{"formula": "(Zr₀.₇₅Hf₀.₂₅)₂Si", "sg": "I4/mcm, #140", "case": "random substitutional alloy", "xc": "r2SCAN", "cell volume per atom [Å³/atom]": 19.2}
{"formula": "AuIn₂Ga", "sg": "R3m, #160", "xc": "r2SCAN", "interband ε2 at 0.5 eV": 64, "interband ε2 at 0.75 eV": 75, "interband ε2 at 1 eV": 53, "interband ε2 at 1.25 eV": 51, "interband ε2 at 1.5 eV": 33, "interband ε2 at 2 eV": 17}
{"formula": "MgVOsIr", "sg": "F4̄3m, #216", "case": "(110) surface", "xc": "r2SCAN", "work function Φ [eV]": 4.44}
{"formula": "Tc₃Se₄I", "sg": "P2₁/c, #14", "xc": "r2SCAN+rVV10", "splitting of the top two valence bands [eV]": 0.00}
{"formula": "Cmcm InVO4(010) on I4/mmm Ba2ZrO4(110)", "xc": "r2SCAN+rVV10 with HSE06 band edges", "valence band discontinuity ΔEv (positive if higher in the film) [eV]": -2.41, "conduction band discontinuity ΔEc (positive if higher in the film) [eV]": -2.37}
{"formula": "CrN", "sg": "I4/m", "xc": "r2SCAN", "N quadrupolar coupling magnitude [MHz]": 0.499, "highest pure quadrupole resonance frequency of nitrogen [MHz]": 0.469}
{"formula": "Ca3NiSn4", "sg": "Pmmn", "xc": "r2SCAN", "principal EFG component Vzz at the Ni site [×10²¹ V/m²]": 0.76, "Ni quadrupolar asymmetry parameter ηQ": 0.81, "Ni quadrupolar coupling magnitude [MHz]": 2.97, "highest pure quadrupole resonance frequency of nickel [MHz]": 1.64}
{"formula": "ScGeO", "sg": "P4/nmm, #129", "xc": "r2SCAN", "⟨q_Bader⟩(Sc) [e]": 1.94, "⟨q_Bader⟩(Ge) [e]": -0.57, "⟨q_Bader⟩(O) [e]": -1.37}
{"formula": "CaAg₂S₂", "sg": "I4₁/amd, #141", "xc": "PBEsol", "cell volume per atom [Å³/atom]": 20.8}
{"formula": "K₂Cd₂STeSe", "sg": "Cm, #8", "case": "(001) biaxial strain, ε = -0.75%", "xc": "PBEsol", "cell volume per atom [Å³/atom]": 30.6}
{"formula": "K₂CdHfSe₄", "sg": "P2/m, #10", "xc": "r2SCAN+rVV10 shifted to the HSE06 gap", "index of refraction at 589 nm for light polarized perpendicular to the ab-plane": 2.53, "b-axis refractive index at 589 nm": 2.91, "index of refraction for a-polarized light (589 nm)": 3.01}
{"formula": "Ca₂CrNb₂O₈", "sg": "P1̄, #2", "xc": "r2SCAN+U", "single-crystal elastic constant C24 [GPa]": -20.6, "single-crystal elastic constant C25 [GPa]": -6.7, "single-crystal elastic constant C26 [GPa]": 17.5, "single-crystal elastic constant C34 [GPa]": -10.9, "single-crystal elastic constant C35 [GPa]": 25.9, "single-crystal elastic constant C36 [GPa]": 10.1}
{"formula": "ZrZnGaAl", "sg": "Pmmm, #47", "xc": "r2SCAN", "single-crystal elastic constant C44 [GPa]": 86.5, "single-crystal elastic constant C55 [GPa]": 77.9, "single-crystal elastic constant C66 [GPa]": 81.5}
{"formula": "R-3m KBiS2(10-14) on P63/mmc WSe2(0001)", "xc": "r2SCAN+rVV10", "work per unit area to separate the interface into two free surfaces [J m-2]": 0.34, "shortest distance across the interface [angstrom]": 3.47, "interfacial dipole energy [eV]": -0.21}
{"formula": "Cs2SeN2", "sg": "R-3m", "xc": "PET-MAD-S 1.6+D3(BJ) (machine-learned potential)", "lowest optical phonon frequency at Γ (imaginary shown as negative) [cm^-1]": 60.06}
{"formula": "Fr₅ReO₆", "sg": "C2/m, #12", "xc": "r2SCAN", "formation energy [eV atom⁻¹]": -1.68}
{"formula": "ceria (CeO₂)", "sg": "Fm3̄m, #225", "xc": "r2SCAN", "formation energy relative to the convex hull [meV/atom]": 0.0, "cohesive energy (E_coh) [eV atom⁻¹]": 6.94, "density [g cm⁻³]": 7.11, "lab value": "density 7.28 g/cm³"}
{"formula": "PdTe5", "sg": "P2/m", "case": "(100) surface, 5.1 Å film", "xc": "r2SCAN", "remark": "doubtful: the gap is so narrow that the bands may be crossed or inverted", "calculated smallest valence-to-conduction band gap at the same k-point [eV]": 0.407}
{"formula": "Zr₁₀Ge₆C", "sg": "P3̄1m, #162", "xc": "r2SCAN", "⟨q_Bader⟩(Zr) [e]": 1.29, "⟨q_Bader⟩(Ge) [e]": -1.79, "⟨q_Bader⟩(C) [e]": -2.10}
{"formula": "LaOTeS₂", "sg": "P4/nmm, #129", "xc": "HSE06", "calculated fundamental gap including spin–orbit effects [eV]": 0.00}
{"formula": "MoO₂ (010) (P2₁/c) on top of In₂Ge₂O₇ (110) (C2/m)", "xc": "r2SCAN+rVV10", "shortest distance across the interface [angstrom]": 1.87, "interfacial dipole energy [eV]": 1.08}
{"formula": "Sr₂AuAl", "sg": "R3m, #160", "xc": "PET-OMat-S (machine-learned potential)", "remark": "without LO-TO splitting", "highest Γ-point phonon frequency [cm^-1]": 244}
{"formula": "Ag₂GeTe₃", "sg": "Cc, #9", "case": "p-type carriers", "xc": "r2SCAN with spin–orbit coupling", "remark": "The undoped crystal's own electrons and holes change the coefficient by 10 μV/K or more up to 10¹⁹ per cm³ at 300 K, up to 10¹⁹ at 600 K and up to 10²⁰ at 900 K, and the second set's often at heavier doping and lower temperature too. Those values, of which some even have their sign reversed, hang on the gap, and on giving electrons and holes the same relaxation time. r2SCAN usually makes a gap too narrow. HSE06 gives these bands a gap of 0.27 eV", "Seebeck coefficient at 900 K and a carrier concentration of 1e+18 cm⁻³ [uV/K]": -20, "Seebeck coefficient at 900 K and a carrier concentration of 1e+19 cm⁻³ [uV/K]": 10, "Seebeck coefficient at 900 K and a carrier concentration of 1e+20 cm⁻³ [uV/K]": 169, "Seebeck coefficient at 900 K and a carrier concentration of 1e+21 cm⁻³ [uV/K]": 92}
{"formula": "Ce₃Rh₃Si₂", "sg": "Pnma, #62", "xc": "r2SCAN", "total magnetic moment per atom [μB/atom]": 0.35}